DFT results

With HSE06+BSE, we obtain for MgZrN2 (space group R-3m) (-1% biaxial strain in the (0001) plane) an index of refraction at 589 nm (excitons included) of 3.176.
With HSE06+BSE, we obtain for La2Bi2O4SeS (space group Pm) an index of refraction at 589 nm (excitons included) of 2.748.